Computed values

UNaFr2Cl6 (No. 225) was studied in r2SCAN+U, where its energy above the ground-state hull equals 0.0 meV per atom and its density ρ equals 4.55 g/cm^3.